Computed values

With r2SCAN, we obtain for Y2In in P-62m a nearest neighbours (Y–In) of 3.09 Å. With r2SCAN, we obtain for BaH2SiP4O14 in P-1, triclinic a field gradient Vzz (Ba) of 15.5 ×10²¹ V/m², a field gradient's asymmetry (Ba) of 0.56, a quadrupole coupling size (Ba) of 88.4 MHz, a highest NQR line (Ba) of 46.5 MHz, a field gradient Vzz (H) of 2.35 ×10²¹ V/m² and a field gradient's asymmetry (H) of 0.11. With PBEsol+DMFT, we obtain for Na substituting for Ni in L12 Ni3Fe in Pm-3m (1 in 24) a largest lasting moment of a d shell in the paramagnet of 2.597 μB and a largest instantaneous moment of a d shell of 2.785 μB. Calculations on GaCuRbSb2O8 in Pm, monoclinic with r2SCAN yield a share of the equilibrium shape on its main form of face of 51 %. With r2SCAN+rVV10 with HSE06 band edges, we obtain for a selenium-on-cadmium antisite (Se_Cd) in Cd2TeSe in I-42d, tetragonal (remark: further charges may be stable) an emission width at 300 K (electron capture at charge +1) of 0.39 eV. Calculations on Ru2O5 in C2/m, monoclinic with r2SCAN yield a rms displacement along one axis at 0 K (Ru) of 0.031 Å and a rms displacement along one axis at 0 K (O) of 0.055 Å. With r2SCAN+rVV10, we obtain for C10H8N2O2 in C2/c, monoclinic an energy above hull of 383 meV/atom, a cohesive energy of 5.06 eV/atom and a density of 1.62 g/cm³. With r2SCAN+rVV10, we obtain for Fd-3m Si(110) on I-42d AgAlS2(110) a work of separation of 1.48 J/m², a shortest distance across of 2.17 Å and an interface dipole of 0.323 eV. Calculations on Ga3Rh2Mg3 in Cmcm, orthorhombic with r2SCAN yield a unscreened plasma energy of free electrons of 4.14 eV, a least unscreened plasma energy over polarisations of 3.35 eV, a lowest plasmon of 14.94 eV, a plasmonic quality −ε1/ε2 at 633 nm of 0.20, a sunlight absorbed by an opaque piece of 38 % and a daylight through a 10 nm film of 28 %. With r2SCAN, we obtain for Sc2CaSe3 in Immm, orthorhombic a unscreened plasma energy of free electrons of 4.33 eV, a least unscreened plasma energy over polarisations of 3.79 eV, a lowest plasmon of 2.03 eV, a width of clear window above plasmon of 0.00 eV, a plasmonic quality −ε1/ε2 at 633 nm of 0.11 and a sunlight absorbed by an opaque piece of 53 %. With r2SCAN+rVV10, we obtain for Na2Mn2PaTe6 in C2/m an energy of formation of -0.82 eV per atom. With HSE06 + SOC, we obtain for holes in La2Ti2O5Se2 in C2/m a Seebeck coefficient at 900 K (doping 1e+18 per cm³) of 580 μV/K, a Seebeck coefficient at 900 K (doping 1e+19 per cm³) of 383 μV/K, a Seebeck coefficient at 900 K (doping 1e+20 per cm³) of 192 μV/K and a Seebeck coefficient at 900 K (doping 1e+21 per cm³) of 87 μV/K. With r2SCAN, we obtain for PdCo2Ti in P4/mmm, tetragonal a field gradient Vzz (Ti) of 0.18 ×10²¹ V/m², a field gradient's asymmetry (Ti) of 0.00, a quadrupole coupling size (Ti) of 1.07 MHz, a highest NQR line (Ti) of 0.229 MHz, a field gradient Vzz (Co) of 4.50 ×10²¹ V/m² and a field gradient's asymmetry (Co) of 0.09. With HSE06, we obtain for UPd2Cs2Se4 in C2/m, monoclinic a calculated band gap of 0.00 eV. With r2SCAN, we obtain for Ga5Pd3Ca2 in Ibam, orthorhombic a states at the Fermi level of 0.38 per eV per atom. With r2SCAN with HSE06 band edges, we obtain for Mg on Al's site in YAlTeO6 in P-31c (remark: further charges may be stable) a transition level above valence band (0/-1) of 1.39 eV and a transition level below conduction band (0/-1) of 4.25 eV. Calculations on potassium plumbate in Cmc21, orthorhombic (at 300 K) with r2SCAN yield a lattice thermal conductivity within one 100 nm grain (a) of 1.1 W/(m K), a lattice thermal conductivity within one 100 nm grain (b) of 1.0 W/(m K) and a lattice thermal conductivity within one 100 nm grain (c) of 2.2 W/(m K). With r2SCAN+U+rVV10, we obtain for Co2SrRbBr8 in P-1, triclinic an energy above hull of 106 meV/atom and a density of 3.92 g/cm³. With r2SCAN+rVV10, we obtain for C4H10N16O8 in P-1 a mean Bader charge (C) of 1.45 e, a mean Bader charge (H) of 0.50 e, a mean Bader charge (O) of -0.52 e and a mean Bader charge (N) of -0.41 e. With r2SCAN, we obtain for Sn3Ir2Sc3 in P-62m, hexagonal a plasma frequency of 4.03 eV, a rms Fermi velocity of 5.84 ×10⁵ m/s, a resistivity times mean free path of 19.7 ×10⁻¹⁶ Ω m², a lowest plasma frequency of 3.31 eV, a highest plasma frequency of 5.18 eV and a resistivity times mean free path along best axis of 13.8 ×10⁻¹⁶ Ω m². Calculations on SrAl2Se4 in Cccm with r2SCAN+rVV10 yield an elastic constant (C11) of 104 GPa, an elastic constant (C12) of 20.5 GPa, an elastic constant (C13) of 19.9 GPa, an elastic constant (C22) of 58.9 GPa, an elastic constant (C23) of 18.1 GPa and an elastic constant (C33) of 61.0 GPa. With r2SCAN, we obtain for Al2CoNb6 in P-62m, hexagonal a calculated band gap of 0.00 eV. Calculations on CuRhHfSi2 in I-4m2, tetragonal with BEEF-vdW yield a volume of 14.8 Å³ per atom. Calculations on In3ZnSc12 in P4/mmm, tetragonal with r2SCAN yield an elastic constant (C11) of 110 GPa, an elastic constant (C12) of 41.7 GPa, an elastic constant (C13) of 42.4 GPa, an elastic constant (C33) of 103 GPa, an elastic constant (C44) of 46.6 GPa and an elastic constant (C66) of 48.6 GPa. With r2SCAN, we obtain for Ag5MgSr6 in Immm, orthorhombic a volume of 30.7 Å³ per atom. Calculations on Al4GaAg2 in R-3m, rhombohedral with r2SCAN yield a shear modulus of 30.8 GPa, a Young's modulus of 83.3 GPa, a Poisson ratio of 0.35, a density of 5.67 g/cm³, a hydrostatic bulk modulus of 91.0 GPa and a universal anisotropy index of 1.4. With r2SCAN shifted to the HSE06 gap + SOC, we obtain for FrAs4O6At in P6/mmm, hexagonal an onset of direct absorption at 1 per μm of 3.40 eV, a calculated onset above band gap of 0.46 eV, an onset of direct absorption at 10 per μm of 3.53 eV, a direct absorption at 589 nm of 0.00 per μm and an efficiency of an ideal solar cell 0.5 μm thick by direct absorption of 1.4 %. Calculations on I4/m Ta4N5(001) on Fm-3m NaF(100) with r2SCAN+rVV10 yield a shortest distance across of 2.21 Å and an interface dipole of 2.25 eV. Calculations on Sr3Cu3Zn2 in Cmcm with r2SCAN yield a mean Bader charge (Sr) of 1.30 e, a mean Bader charge (Cu) of -0.89 e and a mean Bader charge (Zn) of -0.62 e. Calculations on a barium vacancy defect (Vac_Ba) in double perovskite DyBa2SbO6 (in the growth that favours it most) with r2SCAN with HSE06 band edges (remark: further charges may be stable) yield a formation energy with Fermi level in mid gap of -0.13 eV. With r2SCAN+U, we obtain for MgCoGe2O6 in P-1 (at 300 K) a lattice thermal conductivity of 11 W/(m K), an isotopically pure lattice thermal conductivity of 11 W/(m K), a lattice thermal conductivity in 100 nm grains of 6.4 W/(m K), a lattice thermal diffusivity of 4.0 mm²/s, an isochoric heat capacity of 2.75 MJ/(m³ K) and a heat capacity weighted anharmonic linewidth percent of frequency of 1.3. With PBEsol, we obtain for the (110) surface of RuB2 in Pmmn (4.9 Å film) a surface energy of 2.47 J/m².